Computed values

diamond(110) contacted by Ni<sub>2</sub>In / r²SCAN with HSE06 band edges (remark: this method failed its lab check) / electron barrier: 4.07 eV / hole barrier: 1.23 eV
CaHgMo<sub>2</sub>O<sub>8</sub> (100) surface (I-4, No. 82) / r²SCAN / surface energy: 0.80 J/m²